DFT results

At the DFT (PBE) level, MgCaCs2F6 [Fm-3m, cubic] shows a mean atomic volume of 17.1 A^3/atom.
According to r²SCAN+rVV10, NiRbO2 [C2/m, monoclinic] has a mean atomic volume of 18.8 A^3/atom.